## Ti2Nb in Pmmn
r²SCAN results
⟨q_Bader⟩(Ti): 0.55 e
⟨q_Bader⟩(Nb): -1.10 e

## La2PdGa3Al4 in P-4m2
r²SCAN results
⟨q_Bader⟩(La): 1.42 e
⟨q_Bader⟩(Pd): -1.94 e
⟨q_Bader⟩(Ga): -1.75 e
⟨q_Bader⟩(Al): 1.09 e

## Li2RaSe2 in I4/mmm
r²SCAN results
⟨q_Bader⟩(Li): 0.87 e
⟨q_Bader⟩(Ra): 1.49 e
⟨q_Bader⟩(Se): -1.62 e

## C13H10O5 in P-1
r2SCAN+rVV10 results
⟨q_Bader⟩(C): 0.34 e
⟨q_Bader⟩(H): 0.15 e
⟨q_Bader⟩(O): -1.18 e

## Sc2Nb3Si3 in Amm2
r²SCAN results
⟨q_Bader⟩(Sc): 1.45 e
⟨q_Bader⟩(Nb): 0.61 e
⟨q_Bader⟩(Si): -1.58 e

## C16H14O5 in P21
r2SCAN+rVV10 results
⟨q_Bader⟩(C): 0.25 e
⟨q_Bader⟩(H): 0.15 e
⟨q_Bader⟩(O): -1.21 e

## AgMnPtO6 in C2/c
r²SCAN results
⟨q_Bader⟩(Ag): 1.25 e
⟨q_Bader⟩(Mn): 1.99 e
⟨q_Bader⟩(Pt): 1.88 e
⟨q_Bader⟩(O): -0.85 e

## Y4CAsSe2 in P2/m
r²SCAN results
⟨q_Bader⟩(Y): 1.81 e
⟨q_Bader⟩(C): -2.35 e
⟨q_Bader⟩(As): -1.92 e
⟨q_Bader⟩(Se): -1.48 e

## Mg14ZnSn in Amm2
r²SCAN results
⟨q_Bader⟩(Zn): -1.81 e
⟨q_Bader⟩(Sn): -2.67 e

## Sc2C in Pnnm
r²SCAN results
⟨q_Bader⟩(Sc): 1.24 e
⟨q_Bader⟩(C): -2.49 e

## La4Ni2Ag in Cmcm
r²SCAN results
⟨q_Bader⟩(La): 1.07 e
⟨q_Bader⟩(Ni): -1.45 e
⟨q_Bader⟩(Ag): -1.37 e

## Rh2IrSe6 in C2/m
r²SCAN results
⟨q_Bader⟩(Rh): 0.28 e
⟨q_Bader⟩(Ir): 0.23 e
⟨q_Bader⟩(Se): -0.13 e